DFT results

crystal	space group	method	volume at room temperature from a machine-learned potential including vibrational effects [Å^3/atom]
tetragonal La3Tl4Ge	I4/mcm	a learned potential, at 300 K with vibrations, on a structure that the potential relaxed and DFT didn't	28.26
cubic Au2ZnP5	F-43m	a learned potential, at 300 K with vibrations, on a structure that the potential relaxed and DFT didn't	18.12